First-principles data

Q: What does r2SCAN give for ZnGa$_5$Al$_6$ (C2/m, No. 12)?
A: The interband ε2 (0.5 eV) is 141, the interband ε2 (0.75 eV) is 70, the interband ε2 (1 eV) is 61, the interband ε2 (1.25 eV) is 57, the interband ε2 (1.5 eV) is 50 and the interband ε2 (2 eV) is 18.

Task: estimate the r²SCAN+rVV10 result for TlSe-type In$_{0.5}$Ga$_{0.5}$Se.
Answer: interband ε2 (0.5 eV) 11, interband ε2 (0.75 eV) 9.3, interband ε2 (1 eV) 5.7, interband ε2 (1.25 eV) 4.0, interband ε2 (1.5 eV) 3.2 and interband ε2 (2 eV) 2.8